Zr16NiAs15 (Im-3m) / DFT-r2SCAN / cell volume per atom 20.2 Å^3/atom
orthorhombic Ca2Cu4In3 (Cmce, #64) / DFT-r2SCAN / volume-normalised absorption cross-section of a small spherical particle in water over 400–700 nm 25 μm²/μm³ / volume-normalised absorption cross-section of a small spherical particle in water over 700–1350 nm 3.9 μm²/μm³
monoclinic InAl7P4As4 (Pm, #6), Si replacing P (Si_P) (site 2 of 4), 1 in every 16 substituted / DFT-r2SCAN / substitution energy 2.80 eV
Nb2AuAl (P4/mmm) / DFT-r2SCAN / bare Drude plasma energy 5.21 eV / lowest principal unscreened plasma frequency 3.89 eV / ħω of the lowest plasmon 17.13 eV / localized surface plasmon resonance quality factor −ε1/ε2 at 633 nm 0.20 / fraction of incident sunlight absorbed by an opaque specimen 38 % / daylight transmission at 10 nm thickness 26 %
TiTa6Rh (Amm2) / DFT-r2SCAN / real dielectric function ε1(633 nm) -6.0 / optical dielectric constant (imaginary part, 633 nm) 22
monoclinic SrCaO6 (C2, #5) / DFT-r2SCAN / cell volume per atom 13.2 Å^3/atom
Cs2BaTlSb2 (Pmc21) / r²SCAN+rVV10 / ωp 1.96 eV / rms Fermi velocity ⟨v_F²⟩^(1/2) 5.41 ×10⁵ m/s / product of electrical resistivity ρ and carrier mean free path λ 79.5 ×10⁻¹⁶ Ω m² / ωp,min 0.36 eV / maximum plasma frequency 3.32 eV / product of bulk resistivity and mean free path (ρ0λ) along the optimal axis 28.4 ×10⁻¹⁶ Ω m²
monoclinic InFeGaF6 (C2, #5) / DFT-PBEsol (remark: without LO-TO splitting) / highest phonon wavenumber at q = 0 (without LO–TO splitting) 482 cm^-1
monoclinic PdCuZn6 (C2/m, #12) / DFT-r2SCAN / interband ε2 at 3 eV 13 / interband ε2 at 5 eV 5.4
monoclinic Nb2Co3Pd (C2, #5) / DFT-PBEsol / formation enthalpy -0.07 eV atom⁻¹
La3SeI7 (P3m1) / r²SCAN+rVV10 / occupied I 5p band center relative to the valence band maximum -1.21 eV
trigonal LaInTeO6 (P-31c, #163) / DFT-r2SCAN / valence-band separation Ev1 − Ev2 0.00 eV
rhombohedral C5N4 (R3c, #161), biaxial ε∥ = +3%, (11-20) plane / PBEsol+D3(BJ) (remark: doubtful) / directional harmonic mean hole mass ⟨1/mh*⟩⁻¹ 3.515 m_e
orthorhombic Hf2TiAl (Pmma, #51) / DFT-r2SCAN / PDOS(EF) of hafnium 5d orbitals per eV per atom of Hf 0.53 / PDOS(EF) of titanium 3d orbitals per eV per atom of Ti 0.78 / PDOS(EF) of aluminum 3p orbitals per eV per atom of Al 0.15
crystalline Hf3TaC4 on amorphous HfO2 with 2 O/nm² between them / DFT-r2SCAN (remark: a learned potential made the glass; this method failed its lab check) / effective metal work function 4.960 eV
B-Ta2O5, C replacing Ta (C_Ta) / r²SCAN with HSE06 band edges / no-phonon line energy for electron trapping by the defect in charge state 0 3.58 eV / Franck-Condon shift dFC for capture of an electron by a center of charge 0 1.42 eV / average vibrational quantum for electron capture by a centre of charge 0 60 meV / Huang–Rhys factor (lower bound) for electron capture in the 0 charge state 23.8 / classical electron capture barrier for charge state 0 0.82 eV / PL peak position for radiative electron capture by the 0 charge state 2.16 eV
orthorhombic Cu8ZnIn2 (Immm, #71) / DFT-r2SCAN / absolute value of eQV_zz/h at the indium nucleus 160 MHz / position of the highest-frequency peak in the indium NQR spectrum 25.4 MHz
orthorhombic InAl4P4Sb (Imm2, #44), using the InAl4P4As cell parameters / SevenNet-l3i5 (machine-learned potential) / bulk modulus K 81 GPa
tetragonal La2Pt4Zn3Ge (P-4m2, #115) / DFT-r2SCAN / interband ε2 at 3 eV 11 / interband ε2 at 5 eV 6.7
tetragonal CaHg2CdF8 (I-4m2, #119) / r²SCAN shifted to the HSE06 gap / optical absorption edge at 1 μm⁻¹ (direct transitions only) 5.00 eV / calculated absorption onset relative to the band gap 0.93 eV / optical absorption edge at 10 μm⁻¹ (direct transitions only) 5.61 eV / direct-transition absorption coefficient α(589 nm) 0.00 per μm / photovoltaic efficiency limit of a 0.5 μm film from direct optical transitions 0.0 %
orthorhombic Y3Ir3In2Sn (Amm2, #38) / DFT-r2SCAN / In-site Vzz -3.29 ×10²¹ V/m² / EFG asymmetry parameter η at the In site 0.75 / absolute value of eQV_zz/h at the indium nucleus 61.4 MHz / position of the highest-frequency peak in the indium NQR spectrum 9.76 MHz / Sn-site Vzz 1.48 ×10²¹ V/m²
Ba4LuRe2O12 (R-3m) / DFT-r2SCAN (remark: may be too low, without LO-TO splitting) / upper limit of the phonon spectrum 835 cm^-1
monoclinic C2H8BiGeNS4 (P2_1, #4) / r²SCAN+rVV10 / cell volume per atom 13.7 Å^3/atom
AgScMo2O8 (P-3m1) / r²SCAN shifted to the HSE06 gap / real part of the refractive index at 589 nm with the electric field perpendicular to c 2.02 / n (E ∥ c, λ = 589 nm) 2.04
cubic MgAg7 (Fm-3m, #225) / DFT-r2SCAN / interband ε2 at 3 eV 1.9 / interband ε2 at 5 eV 3.9
orthorhombic LiTaO3 (Cmcm, #63), mobile electrons / r²SCAN + SOC / 900 K Seebeck coefficient when doped to 1e+18 carriers per cubic centimeter -653 μV/K / 900 K Seebeck coefficient when doped to 1e+19 carriers per cubic centimeter -455 μV/K / 900 K Seebeck coefficient when doped to 1e+20 carriers per cubic centimeter -264 μV/K / 900 K Seebeck coefficient when doped to 1e+21 carriers per cubic centimeter -106 μV/K
HgPbF6 (R-3) / evGW@r²SCAN / calculated smallest direct gap 4.687 eV
orthorhombic MnPdS4 (Imma, #74) / DFT-r2SCAN / Mn-site Vzz -0.92 ×10²¹ V/m² / EFG asymmetry parameter η at the Mn site 0.80 / absolute value of eQV_zz/h at the manganese nucleus 7.34 MHz / position of the highest-frequency peak in the manganese NQR spectrum 2.00 MHz
tetragonal La14ScAl (P4/mmm, #123) / DFT-r2SCAN / second-order elastic constant C11 55.5 GPa / second-order elastic constant C12 9.7 GPa / second-order elastic constant C13 19.4 GPa / second-order elastic constant C33 37.9 GPa / second-order elastic constant C44 22.8 GPa / second-order elastic constant C66 12.6 GPa
sinoite (Si2N2O), -1% uniaxial deformation along [001] / DFT-r2SCAN / lowest optical phonon frequency at Γ (imaginary shown as negative) 191.3 cm^-1 / Tr(κL)/3 at room temperature 94.30 W m-1 K-1 / isotropic average of the lattice thermal conductivity tensor at room temperature in the absence of isotopic disorder 95.93 W m-1 K-1
C9H6O4Zn (P21/c) / r²SCAN+rVV10 / n(O 2p) per atom summed over filled states 4.8 / occupied O 2p band center relative to the valence band maximum -3.70 eV
tetragonal Y2CuAu3Si4 (P-4m2, #115) / DFT-r2SCAN / CIE L* 79 / CIE a* -1 / CIELAB b* 2 / chroma in the CIE L*a*b* colour space 2